{"compound": "HfIrAg2", "space_group": "P4/mmm", "method": "rev-vdW-DF2", "volume of the conventional unit cell (Z = 1) [Å³]": 68.45}
{"compound": "cubic GeO2", "space_group": "No. 225", "method": "SevenNet-l3i5 (machine-learned potential)", "conventional cell volume [Å³]": 114.6, "number of atoms in the cell": 12}
{"compound": "hexagonal erbium copper aluminum germanide Er3CuAl3Ge2", "space_group": "No. 189", "method": "DFT-r2SCAN", "cell volume (9 atoms) [Å³]": 170.8}
{"compound": "Ba2SiO4", "space_group": "P21/m", "method": "DFT-HSE06", "volume of the unit cell [Å³]": 253.2, "number of formula units Z": 2}
{"compound": "Lu2ZrSb2", "space_group": "P4/nmm", "method": "r²SCAN+rVV10", "volume of the conventional unit cell (10 atoms) [Å³]": 256.9, "volume per atom [Å³]": 25.69}
{"compound": "Hg4CdSeTe4", "space_group": "R3m", "method": "Stillinger-Weber (force field)", "unit cell volume (hexagonal axes) [Å³]": 977.7, "number of formula units Z": 3, "volume per atom [Å³]": 32.59}
{"compound": "orthorhombic ytterbium molybdenum nitride Yb2MoN4", "space_group": "No. 18", "method": "DFT-r2SCAN", "cell volume V (Z = 2) [Å³]": 177.9}
{"compound": "orthorhombic Fe-Ru-Al compound Fe3RuAl12", "space_group": "No. 38", "method": "DFT-HSE06", "unit cell volume [Å³]": 498.2, "number of formula units Z": 2, "volume per atom [Å³]": 15.57}
{"compound": "monoclinic lithium titanium nitride LiTi2N3", "space_group": "No. 12", "method": "DFT-r2SCAN", "unit cell volume [Å³]": 223.9, "number of atoms in the cell": 24}
{"compound": "Si3Ge7", "space_group": "R3m", "method": "DFT-HSE06", "volume of the conventional unit cell (hexagonal axes) [Å³]": 660.7, "number of formula units Z": 3}
{"compound": "HfMoCo2Si2", "space_group": "Cmc21", "method": "r²SCAN+rVV10", "cell volume V (24 atoms) [Å³]": 306.2, "volume per atom [Å³]": 12.76}
{"compound": "rhombohedral hafnium gallium carbide Hf2GaC", "space_group": "No. 160", "method": "DFT-r2SCAN", "unit cell volume (hexagonal axes, 12 atoms) [Å³]": 195.1, "volume per atom [Å³]": 16.26}